Computed values

## In$_{2}$SrAs$_{2}$ [P6$_{3}$/mmc]
HSE06+D3 results
unit cell volume (10 atoms): 270.4 Å³

## willemite-II Si3N4 [I-43d]
SevenNet-0 (machine-learned potential) results
volume of the conventional unit cell (28 atoms): 272.5 Å³

## ZnMnO$_{2}$ [P-4m2]
DFT-r2SCAN results
cell volume (Z = 1): 50.17 Å³
volume per atom: 12.54 Å³

## CsCl-type CsBr [Pm-3m]
DFT-PBE results
unit cell volume: 79.45 Å³
number of atoms in the cell: 2
volume per atom: 39.72 Å³